Simulation summary

According to r2SCAN0, half-Heusler TiNiSb has a spin magnetic moment of Ti of 0.88 μB.